[r2SCAN+rVV10 and r2SCAN] TlSmP2Se6 (P2_1): centre wavenumber of the strongest Raman band = 222 cm-1, percentage share of the strongest Raman line in the spectrum's area = 35, Raman efficiency (strongest line) = 5900 ×10⁻⁹ per cm per sr, differential Raman cross section per unit volume summed over all lines = 17000 ×10⁻⁹ per cm per sr, average high-frequency dielectric constant ε∞ = 7.46
[r2SCAN] Mg3CdS4 (P-43m): centre wavenumber of the strongest Raman band = 83 cm-1, percentage share of the strongest Raman line in the spectrum's area = 66, Raman efficiency (strongest line) = 140 ×10⁻⁹ per cm per sr, differential Raman cross section per unit volume summed over all lines = 220 ×10⁻⁹ per cm per sr, average high-frequency dielectric constant ε∞ = 4.13
[r2SCAN+rVV10 and r2SCAN] Zn3In2Te6 (R3): centre wavenumber of the strongest Raman band = 103 cm-1, percentage share of the strongest Raman line in the spectrum's area = 37, Raman efficiency (strongest line) = 7700 ×10⁻⁹ per cm per sr, differential Raman cross section per unit volume summed over all lines = 21000 ×10⁻⁹ per cm per sr, average high-frequency dielectric constant ε∞ = 8.37
[r2SCAN+rVV10 and r2SCAN] BaAl4Se7 (Pc): centre wavenumber of the strongest Raman band = 191 cm-1, percentage share of the strongest Raman line in the spectrum's area = 49, Raman efficiency (strongest line) = 1100 ×10⁻⁹ per cm per sr, differential Raman cross section per unit volume summed over all lines = 2300 ×10⁻⁹ per cm per sr, average high-frequency dielectric constant ε∞ = 5.33
[r2SCAN] Zn5TeSe4 (R3m): centre wavenumber of the strongest Raman band = 239 cm-1, percentage share of the strongest Raman line in the spectrum's area = 36, Raman efficiency (strongest line) = 75 ×10⁻⁹ per cm per sr, differential Raman cross section per unit volume summed over all lines = 210 ×10⁻⁹ per cm per sr, average high-frequency dielectric constant ε∞ = 6.77
[r2SCAN] CdBeS2 (I-42d): centre wavenumber of the strongest Raman band = 301 cm-1, percentage share of the strongest Raman line in the spectrum's area = 50, Raman efficiency (strongest line) = 440 ×10⁻⁹ per cm per sr, differential Raman cross section per unit volume summed over all lines = 880 ×10⁻⁹ per cm per sr, average high-frequency dielectric constant ε∞ = 5.37
[r2SCAN] Sr6YGa(BO3)6 (R-3): centre wavenumber of the strongest Raman band = 945 cm-1, percentage share of the strongest Raman line in the spectrum's area = 17, Raman efficiency (strongest line) = 16 ×10⁻⁹ per cm per sr, differential Raman cross section per unit volume summed over all lines = 97 ×10⁻⁹ per cm per sr, average high-frequency dielectric constant ε∞ = 3.06
[r2SCAN+rVV10 and r2SCAN] Cs2Se3 (Cmc2_1): centre wavenumber of the strongest Raman band = 251 cm-1, percentage share of the strongest Raman line in the spectrum's area = 38, Raman efficiency (strongest line) = 7200 ×10⁻⁹ per cm per sr, differential Raman cross section per unit volume summed over all lines = 19000 ×10⁻⁹ per cm per sr, average high-frequency dielectric constant ε∞ = 4.76